Simulation summary

crystal  space group  theory  result
K3AuI2  Immm  r2SCAN+rVV10  electron effective mass 1.10 mₑ
Ba2CoCuN  P4/mmm  r2SCAN  magnetic ordering temperature in the mean-field approximation 1100 K; Weiss constant θ -907 K; width of the magnon spectrum 601 meV; maximum magnon velocity v_max 310 km/s